Computed values

With r2SCAN+rVV10 with HSE06 band edges, we obtain for the tetragonal SrGa4(101)/hexagonal SrP(10-10) interface (remark: this method failed a lab check: a barrier's change between two metals on one substrate) an n-type SBH of 0.405 eV and a p-type SBH of 0.731 eV.

With HSE, we obtain for Al on Si's site next to N on O's site in HfSiO4 (space group I41/amd) (remark: the host may rearrange around Al_Si–N_O(+2)) a (+2/+3) CTL above the VBM of 2.02 eV, a (+2/+3) CTL below the CBM of 5.22 eV, a (-1/+2) CTL above the VBM of 2.23 eV and a (-1/+2) CTL below the CBM of 5.01 eV.

With SevenNet-0 (machine-learned potential), we obtain for tetragonal ScTi2PtN (space group I4/mcm) a minimum optical phonon frequency ω_min at the Γ point (imaginary modes negative) of 39.71 cm^-1.

With MACE-MPA-0+D3(BJ) (machine-learned potential), we obtain for hexagonal Mg4Nb2S9 (space group P63/m) (remark: without LO-TO splitting) a highest optical phonon frequency at Γ of 431 cm^-1.

Calculations on monoclinic Rb2PbZrSe4 (space group P2/m) with r2SCAN+rVV10 yield a per-atom electron population of the occupied Rb(4p) states of 6.0, a mean energy of the filled rubidium 4p states measured from the valence band edge of -11.53 eV, a per-atom electron population of the occupied Pb(6s) states of 1.9, a mean energy of the filled lead 6s states measured from the valence band edge of -7.14 eV, a per-atom electron population of the occupied Pb(6p) states of 1.6 and a per-atom electron population of the occupied Zr(4d) states of 2.6.

Calculations on orthorhombic La2CoC4 (space group Ibam) with r²SCAN yield a zz component of the La electric-field-gradient tensor in its principal axis system of 3.10 ×10²¹ V/m², a ηQ(La) of 0.22, an unsigned quadrupole coupling constant (QCC) of La of 15.5 MHz, a max. NQR freq. (La) of 3.30 MHz, a zz component of the Co electric-field-gradient tensor in its principal axis system of -4.91 ×10²¹ V/m² and a ηQ(Co) of 0.40.

Calculations on cubic ZnTe (space group F-43m) with r2SCAN+rVV10 yield a gravimetric heat capacity (T = 300 K) of 0.251 J/(g K).

With GGA-PBEsol, we obtain for SiO2 (space group C2) (-1.6% biaxial strain in the (010) plane) an E(ε) − E(0) of 1.978 meV atom⁻¹ and an average of the two in-plane principal stresses (tension taken as positive) of -1.253 GPa.

With HSE, we obtain for the (110) surface plane of monoclinic Tl2ReCl2Br4 (space group C2/m) (film 17.2 angstroms in thickness) (remark: not the ground state) a surface energy σ of 0.0 J/m2.

Calculations on B19 VPt (uniaxially strained by -1.6% along [010]) with LDA yield a mean density of states in a window of roughly ±0.2 eV centred on EF of 0.978 states/eV per atom and an average Fermi velocity of 3.198 10⁵ m/s.

Calculations on SbI2Cl (space group Imm2) with r2SCAN+rVV10 yield an E_hull of 39 meV atom⁻¹, a cohesive energy (E_coh) of 2.32 eV/atom, a density of 4.43 g/cm³ and an energy of formation including the spin-orbit interaction of -0.559 eV/atom.

Calculations on non-crystalline Si0.577N0.423:H (48 at.% H, ρ = 2.353 g/cm³) with r2SCAN with HSE06's shift (remark: a learned potential made the glass; this method failed a lab check: refractive index) yield a refractive index at 633 nm of 2.124.

With r2SCAN+rVV10, we obtain for C7H8N2OS (space group P21/c) a per-atom electron population of the occupied N(2p) states of 3.5, a mean energy of the filled nitrogen 2p states measured from the valence band edge of -3.86 eV, a per-atom electron population of the occupied S(3p) states of 4.0 and a mean energy of the filled sulfur 3p states measured from the valence band edge of -2.33 eV.

With r²SCAN, we obtain for CoPd5Pt6 (space group Immm) a mean net atomic charge of Co from Bader analysis of 0.76 e, a mean net atomic charge of Pd from Bader analysis of 0.10 e and a mean net atomic charge of Pt from Bader analysis of -0.21 e.

Calculations on tetragonal Mg3Zn2Te5 (space group I-4m2) (uniaxially strained by +0.75% along [001]) with mBEEF yield a cell volume per atom of 32 A^3/atom.

With r2SCAN+rVV10, we obtain for orthorhombic ScInTe3 (space group Cmc21) (calculated at 300 K) a median speed of heat-carrying phonons along the lowest-κ direction of 1.1 km s⁻¹ and a median lifetime of the phonons responsible for heat conduction along the hardest heat-flow direction of 62 ps.

With GGA-PBEsol, we obtain for orthorhombic SnPtSe4 (space group Imma) a cell volume per atom of 25 A^3/atom.

With r²SCAN, we obtain for triclinic Pd3(AsO4)2 (space group P-1) (calculated at 300 K) a median phonon MFP for thermal transport of 73 nm, a v_median of heat-carrying phonons of 2.6 km s⁻¹ and a thermal-conductivity-weighted median phonon lifetime of 22 ps.

Calculations on In_Al in alpha-Al2O3 (space group R-3c) (growth conditions most conducive to defect formation) with r2SCAN with HSE06 band edges yield a formation energy with the Fermi level at midgap of 1.56 eV.

With r²SCAN, we obtain for tetragonal LiSr2CoN2 (space group P42/mnm) an opposite-spin valence band edge below the VBM of 0.15 eV and a width of the fully spin-polarized energy window above the CBM of 0.12 eV.

With r²SCAN, we obtain for monoclinic Sc2HfZn8 (space group C2/m) a density of 7.40 g/cm³.

With GGA-PBEsol, we obtain for the (001) surface plane of orthorhombic Rh3In (space group Pmmn) (film 9.5 angstroms in thickness) a mean density of states in a window of roughly ±0.2 eV centred on EF of 1.331 states/eV per atom.

With r²SCAN, we obtain for VNiRuGe (space group I-4m2) an incompressibility of 231 GPa.

With r2SCAN+rVV10, we obtain for I4/mmm KAgO(110) on R-3m Sb2Te2Se(0001) an ideal work of separation (W_sep) of 0.32 J/m2, a shortest distance across the interface of 3.23 Å and an interface dipole of -0.81 eV.

With r²SCAN, we obtain for monoclinic PbSn(PO4)2 (space group P21/c) a shear modulus of 41.9 GPa, a Young's modulus of 103 GPa, a Poisson ratio of 0.23, a density of 5.38 g/cm³, a bulk modulus B of 58.4 GPa and a universal elastic anisotropy index of 0.84.

Calculations on amorphous Sm0.9Nb0.1O1.6 on GaN with r2SCAN with hybrid band edges (remark: a learned potential made the glass; 4f levels left out) yield a valence-band offset ΔEv (hole barrier) of 0.943 eV.

Calculations on monoclinic Te4BiAs3Cl4 (space group Cm) with rev-vdW-DF2 (remark: doubtful: it includes the strain energy of another functional's geometry) yield an E_mix (ref. TeAsCl and TeBiCl, both P63mc) of 13.09 meV atom⁻¹.

With r2SCAN+rVV10, we obtain for monoclinic CsK2RuCl8 (space group P2/m) a zz component of the Cs electric-field-gradient tensor in its principal axis system of 4.97 ×10²¹ V/m², a ηQ(Cs) of 0.69, an unsigned quadrupole coupling constant (QCC) of Cs of 0.413 MHz, a max. NQR freq. (Cs) of 0.084 MHz, a zz component of the K electric-field-gradient tensor in its principal axis system of -1.23 ×10²¹ V/m² and a ηQ(K) of 0.27.

With r²SCAN, we obtain for cubic LiLaPdSn (space group F-43m) an E_hull of 0.0 meV atom⁻¹, a cohesive energy (E_coh) of 4.02 eV/atom, a density of 7.31 g/cm³ and an energy of formation including the spin-orbit interaction of -0.802 eV/atom.

With DD-RSH-CAM, we obtain for F_O in orthorhombic WO3 (space group Pbcn) (crystallographic site 8d, x/a = 0.22, y/b = 0.49, z/c = 0.01) (remark: further charges may be stable) a (0/+1) CTL above the VBM of 3.75 eV and a donor ionization energy (0/+1) of 0.00 eV.

With r²SCAN, we obtain for orthorhombic MnFe5Co6 (space group Immm) a density of 8.27 g/cm³, a decomposition energy ΔEd (compound minus competing phases) of -5 meV atom⁻¹, a cohesive energy (E_coh) of 4.81 eV/atom and a total density of states (TDOS) at EF of 0.18 per eV per atom.

With HSE, we obtain for Cu4(PO4)3 (space group C2/c) a theoretical energy gap for one spin direction of 4.16 eV.